- Al4BaSe7 (Pmn21, #31): r²SCAN+rVV10 formation energy -1.3 eV/atom
- Ni2Li2Si (R-3m, #166): PBEsol formation energy -0.4 eV/atom